First-principles data

hexagonal Mg3AmP3 [P6_3/mmc, No. 194] / DFT-r2SCAN / net magnetic moment: 0.0 μB/atom